First-principles data

1. zircon VScO4, antisite scandium on the vanadium sublattice: DFT-HSE06 transition level (3+/4+) above Ev 0.22 eV, transition level (3+/4+) below Ec 4.02 eV
2. ZrHf3O8 (P-1, no. 2), hafnium self-interstitial: DD-RSH-CAM donor level (0/+) above Ev 5.48 eV, donor level (0/+) below Ec 1.10 eV, acceptor level (−/0) above Ev 5.71 eV, acceptor level (−/0) below Ec 0.87 eV, double acceptor level (2−/−) above Ev 5.94 eV, double acceptor level (2−/−) below Ec 0.64 eV